Computed values

Task: estimate the Boltzmann equation in r²SCAN+U result for Pr₂CuFeO₆ (space group P2₁/c) (remark: without scattering by spins).
Answer: ratio of maximum to minimum directional lattice thermal conductivity at 300 K from the Boltzmann transport equation with r2SCAN+U 1.32, lattice thermal conductivity along the least conductive direction at 300 K (BTE, r2SCAN+U) 4.41 W/mK and isotropically averaged lattice contribution to the thermal conductivity at 300 K (DFT+U, r2SCAN functional) 5.17 W/mK

Q: What does Boltzmann equation in r²SCAN+U give for GaMoO₃ (space group C2/c) (remark: without scattering by spins)?
A: The ratio of maximum to minimum directional lattice thermal conductivity at 300 K from the Boltzmann transport equation with r2SCAN+U is 1.48, the lattice thermal conductivity along the least conductive direction at 300 K (BTE, r2SCAN+U) is 11.83 W/mK and the isotropically averaged lattice contribution to the thermal conductivity at 300 K (DFT+U, r2SCAN functional) is 14.5 W/mK.